DFT results

Hf3S4Te2 (space group P3m1) was studied in HSE06+D3(BJ), where its calculated bandgap equals 0.00 eV.
Ni$_5$Te$_4$O$_{12}$Br$_2$ (space group No. 15) was studied in HSE, where its calculated bandgap equals 3.94 eV.
Cs2Tm2HfS6 (space group C2/m) was studied in HSE (remark: 4f levels left out), where its calculated bandgap equals 2.90 eV.
The (110) surface of Al2SiS (space group I-42d) (3.9 Å film) was studied in GGA-PBEsol, where its calculated bandgap equals 1.34 eV.
SnSrSi$_5$N$_8$ (space group No. 31) was studied in HSE, where its calculated bandgap equals 3.34 eV.
Ga$_3$O$_7$P (space group No. 160) was studied in HSE, where its calculated bandgap equals 5.43 eV.
Within GW (G0W0 from r2SCAN), BeHgTe₂ (space group #8) is found to have a calculated bandgap of 1.72 eV.
Within r²SCAN, Al$_2$PbO$_4$ (space group No. 40) is found to have a calculated bandgap of 4.18 eV.